Crystal, Space group, Method, Width of the hyperbolic range of photon energy [eV], Chroma C*, Lightness L*, Redness a*, Yellowness b*, Least plasma energy over polarisations [eV]
Ti3ON, C2/m, DFT-r2SCAN, 0.00, 1, 81, -1, 1, 2.18